[SevenNet-0 (machine-learned potential)] trigonal Pb5SiC2 in P3m1: unit cell volume = 193.8 Å³, number of atoms in the cell = 8